[AM05] Al2Pd3Zn (P4/mmm): volume = 13.9 Å³/atom
[MS2] tetragonal thallium monoselenide: lattice constant a = 8.043 Å, lattice constant c = 7.006 Å [measured: a = 8.036 Å (B37 type, X-ray diffraction)]